Calculated properties

| Crystal | Symmetry | Case | Theory | Result |
|---|---|---|---|---|
| (100) CdBe4Te5 surface | I-4m2 | top layer CdBe4Te5, then CdBe4Te5 | r²SCAN+rVV10 | Cd surface-atom displacement along the outward normal, referenced to the slab center -0.42 Å |
| (001) SrGe2B2O8 surface | Pnma | top layer Ge2O2, then O | r2SCAN meta-GGA | O surface-atom displacement along the outward normal, referenced to the slab center 0.41 Å; Ge surface-atom displacement along the outward normal, referenced to the slab center -0.83 Å |
| BiO2 | C2/c | (110) surface, ending in half a plane of Bi over O | r2SCAN meta-GGA | Bi surface-atom displacement along the outward normal, referenced to the slab center -0.08 Å |
| (010) LaNi surface | Cmcm | top layer La, then Ni | r2SCAN meta-GGA | La surface-atom displacement along the outward normal, referenced to the slab center 0.06 Å |